Pt3ZnB [#12]
functional: r2SCAN meta-GGA
average QTAIM atomic volume of Pt: 18.1 Å^3
average QTAIM atomic volume of Zn: 10.4 Å^3
average QTAIM atomic volume of B: 6.0 Å^3

Pr2InGe2 [P4/mbm]
functional: r2SCAN meta-GGA
bulk modulus K: 66 GPa

CrMn2CuN [#115]
functional: r2SCAN meta-GGA
nearest-neighbour Cr–N distance: 1.97 angstrom
nearest-neighbour Mn–N distance: 1.97 angstrom
nearest-neighbour Mn–Cu distance: 2.67 angstrom

La2GeSi [#36]
functional: r2SCAN meta-GGA
lightness in the CIE L*a*b* color space: 72
CIELAB a*: 1
color parameter b*: 2
C* (CIELAB color): 3

SrCa3Hf4O12 [#6], small electron polaron
functional: r2SCAN meta-GGA
remark: no self-trapped carrier was found
EST: 0.00 eV

ScSi3 [Cmcm], interstitial N
functional: r2SCAN meta-GGA
binding energy of a single interstitial N atom: 0.12 eV
volume occupied by a single inserted N atom: 6.8 Å^3
change in the cell's net magnetic moment due to a single nitrogen interstitial: 0.00 μ_B

Rb3NdDy2S6 [#12]
functional: r2SCAN+rVV10
average electron effective mass: 0.55 m_0

CaCuF5 [C2/c]
functional: r2SCAN meta-GGA
density ρ: 3.42 g/cm^3

CH6N8O5 [#11]
functional: r2SCAN+rVV10
principal EFG component Vzz at the C site: 2.14 ×10²¹ V/m²
(Vxx − Vyy)/Vzz at the C site: 0.98

rhombohedral AlF3 (01-12) grown on cubic C (100)
functional: r2SCAN+rVV10 with HSE06 band edges
valence band step from C to AlF3: -6.19 eV
conduction band step from C to AlF3: -0.753 eV

amorphous Si76P16B8 oxide
functional: r2SCAN with HSE06's shift
remark: a learned potential made the glass
calculated optical band gap (Tauc): 7.661 eV
n at 633 nm: 1.473

BaCaVO(PO4)2 [#14], absolute temperature 600 K
functional: r2SCAN+U
frequency at which the normalised accumulated lattice thermal conductivity for 100 nm crystallites reaches 50%: 54 cm⁻¹
frequency at which the normalised accumulated lattice thermal conductivity for 100 nm crystallites reaches 90%: 385 cm⁻¹

TaNi6Ga [#187]
functional: r2SCAN meta-GGA
Ga quadrupolar coupling magnitude: 3.54 MHz
highest-frequency Ga NQR line: 1.77 MHz

LuY2AlO6 [P21/c]
functional: r2SCAN+U ΔSCF, scaled to measurement
predicted lowest Ce³⁺ 4f → 5d excitation energy: 3.66 eV

Li2MgPd2ZnGa2 [#115]
functional: r2SCAN meta-GGA
reflectance at 450 nm: 38 %
reflectance at 550 nm: 63 %
reflectance at 633 nm: 84 %
reflectance at 650 nm: 85 %

wurtz-kesterite Li2ZnSnSe4, zinc antisite on the tin site (Zn(Sn))
functional: r2SCAN with HSE06 band edges
remark: further charges may be stable
zero-phonon line for electron capture in charge state -1: 1.10 eV
reorganization energy for electron capture by the q = -1 defect: 0.60 eV
avg. phonon energy (e⁻ capture at q = -1): 24 meV
lower limit on the Huang–Rhys factor for electron capture by a center of charge -1: 25.3
classical ΔEb for nonradiative electron capture at charge -1: 0.11 eV
peak emission energy Eem for electron capture at charge -1 (if radiative): 0.50 eV

BiPtAlO6 [#163]
functional: HSE06 hybrid DFT
calculated Eg: 0.57 eV

Y3RuO7 [#20], absolute temperature 300 K
functional: r2SCAN meta-GGA
median mean free path of heat carriers: 11 nm
median heat-carrier speed: 3.5 km/s
median relaxation time of heat-carrying phonons: 3.2 ps

TiIr2 [#65]
functional: r2SCAN meta-GGA
heat of formation: -0.85 eV/atom

AlInGa2As4 [#7], 2/2 superlattice
functional: GGA-PBEsol
remark: doubtful: the gap is so narrow that the bands may be inverted
average electron effective mass: 0.03 m_0

Ba3CuAg [#12]
functional: r2SCAN+rVV10
bulk modulus K: 14 GPa

V12AlAs3 [#47]
functional: r2SCAN meta-GGA
n(V 3d) per atom summed over filled states: 4.1
EF-referenced center of mass of the occupied V 3d partial DOS: -1.46 eV
n(Al 3p) per atom summed over filled states: 2.6
EF-referenced center of mass of the occupied Al 3p partial DOS: -2.44 eV
n(As 4s) per atom summed over filled states: 1.5
EF-referenced center of mass of the occupied As 4s partial DOS: -12.45 eV

Hf2TiO6 [P21/c], (001) surface
functional: r2SCAN meta-GGA
specific surface energy: 1.35 J m⁻²

V4Mo5 [C2/m]
functional: r2SCAN meta-GGA
bulk modulus K: 240 GPa